First-principles data

compound & space group & functional & real part of the relative permittivity at 633 nm & imaginary part of the relative permittivity at 633 nm \\
\hline
tetragonal Mo₂AlSi₃ & P4mm, #99 & DFT (r2SCAN) & 16 & 9.7 \\
Sc2IrAl8 & P4/mmm & DFT (r2SCAN) & 3.6 & 26 \\
cubic Fe₂RuGe & F-43m, #216 & DFT (r2SCAN) & -4.6 & 39 \\
tetragonal SrRh₂Cu₄ & I4/mmm, #139 & DFT (r2SCAN) & -4.4 & 19 \\
orthorhombic Sr₂MgPt₂ & Immm, #71 & DFT (r2SCAN) & -2.9 & 9.8 \\
Ni2MnSi & Fm-3m & DFT (r2SCAN) & 4.2 & 8.4 \\
La2PtZn4Ge3 & P-4m2 & DFT (r2SCAN) & 4.5 & 25 \\
EuTiO3 & I4/mcm & DFT (r2SCAN) & 2.6 & 1.4 \\